Simulation summary

formula	symmetry	method	conventional cell volume (hexagonal axes) [Å³]	number of atoms in the cell
CaTiO3	R-3	HSE06	361.8	30